1. Sr2Au6Ge3 in P-62m: DFT (r2SCAN) hyperbolic bandwidth 0.00 eV, average interband ε₂ between 800 and 2500 nm 34
2. ScIr₃B₂ (scandium iridium boride) in P6̄2m: r²SCAN, from the optical spectrum free-carrier plasma energy 3.57 eV